Ca1 Ga1 Ir2 Si1 in P4/nmm
functional: r²SCAN
density of states at the Fermi energy: 0.29 per eV per atom

Li1 O8 Sb1 Ta2 in Cmmm
functional: r²SCAN
Ta quadrupolar coupling constant CQ (absolute value): 2027 MHz
highest Ta NQR frequency: 398 MHz
EFG tensor eigenvalue Vzz for Sb: 12.6 ×10²¹ V/m²
electric field gradient asymmetry η at the antimony nucleus: 0.06
Sb quadrupolar coupling constant CQ (absolute value): 165 MHz
highest Sb NQR frequency: 49.5 MHz

As1 C3 Hf2 V2 in P6₃/mmc
functional: GGA-PBEsol
ΔHf: -0.76 eV per atom

Ag2 Mg1 Se4 Sn1 in I-4, electron transport
functional: HSE06 + spin-orbit coupling
Seebeck coefficient at 300 K and a carrier concentration of 1e+18 cm⁻³: -250 uV/K
Seebeck coefficient at 300 K and a carrier concentration of 1e+19 cm⁻³: -93 uV/K
Seebeck coefficient at 300 K and a carrier concentration of 1e+20 cm⁻³: -26 uV/K

Na2CoFeF8 in Cmmm
functional: r2SCAN+U
Co–F nearest-neighbor distance: 1.81 Å
Fe–F nearest-neighbor distance: 1.87 Å
Na–F nearest-neighbor distance: 2.20 Å

MgBe2Te3 in Cc, interstitial Mg, in the growth that favours it most
functional: r2SCAN+rVV10 with HSE06 band edges
formation energy (EF = Eg/2): 2.70 eV

beta-Ga2O3 in C2/m, In on Ga's site next to Sn on Ga's site
functional: r²SCAN
binding energy for (In_Ga–Sn_Ga) (q = +1) formed from In_Ga (q = 0) + Sn_Ga (q = +1) (isolated defects minus complex): 0.00 eV

Au1 Co1 S2 in R-3m
functional: HSE
calculated band gap Eg: 1.30 eV